Computed values

wurtzite BP (#186) was studied in PBEsol on HSE06 bands + SOC, where its hole mobility at 300 K (along c) equals 1641 cm²/(V s). Experimentally, BP (sphalerite, low-temperature, F-43m) has a hole mobility of 70 cm²/(V s) (298 K).